BaGa2SiSe6 (P1) / r2SCAN / r2SCAN-BTE κl ∥ a at 300 K: 0.68 W m-1 K-1 / lattice thermal conductivity along the b axis at 300 K (BTE, r2SCAN): 0.75 W m-1 K-1 / lattice thermal conductivity κL in the c direction at 300 K from the phonon BTE with the r2SCAN functional: 0.68 W m-1 K-1 / MFP below which phonons contribute 50% of κ_lat at 300 K (r²SCAN, BTE): 14.1 nm / isotopically pure average lattice thermal conductivity at 300 K (r2SCAN, BTE): 0.73 W m-1 K-1 / four-phonon (4ph) share of scattering among the phonons responsible for heat transport at 300 K from the Peierls–Boltzmann equation in r2SCAN: 13.7 %